Task: estimate the r2SCAN+D3(BJ) result for hexagonal WMo3Se8 (#187) (-0.75% uniaxial strain parallel to [11-20]).
Answer: average strain perpendicular to the loading direction 0.144 %

Task: estimate the DFT-r2SCAN result for tetragonal In5As4Sb (#119) (+2.4% uniaxial strain parallel to [001]).
Answer: average strain perpendicular to the loading direction -0.817 %

Task: estimate the DFT-r2SCAN result for Ni3Ge (P63/mmc) (-1.2% uniaxial strain along [1-100]).
Answer: average strain perpendicular to the loading direction 0.375 %

Q: What does DFT-r2SCAN give for tetragonal TaP (#109) (-1% uniaxial strain parallel to [001])?
A: The average strain perpendicular to the loading direction is 0.269 %.

Task: estimate the DFT-r2SCAN result for Ba2Pt3CuSn4 (P-4m2) (+4.5% uniaxial strain along [001]).
Answer: average strain perpendicular to the loading direction -1.528 %

Q: What does DFT-HSE06 give for trigonal MgTiF6 (#163) (-1.5% uniaxial strain parallel to [0001])?
A: The average strain perpendicular to the loading direction is 0.266 %.